Sr2Au2Zn (Immm) by DFT (r2SCAN) => volume 26.2 Å³ per atom
Ni8PtGe2 (Immm) by DFT (r2SCAN) => net spin moment (with spin-orbit coupling) 0.00 μB per formula unit